Calculations on Ti<sub>2</sub>CrMn<sub>2</sub>C<sub>2</sub> (I4/mmm) with GGA-PBEsol yield a modulus of rigidity of 129 GPa and a modulus of elasticity of 317 GPa.
Calculations on WMo2Ru5 (Fmm2) with GGA-PBEsol yield an electronic density of states near the Fermi level (within about 0.2 eV) of 0.781 states/eV per atom, a Voigt–Reuss–Hill shear modulus of 155.8 GPa, an isotropic Young's modulus in the Voigt–Reuss–Hill (VRH) scheme of 402.0 GPa, a ν<sub>H</sub> of 0.290, an isotropic aggregate V<sub>P</sub> of 6.377 km/s and a polycrystalline shear wave velocity of 3.467 km/s.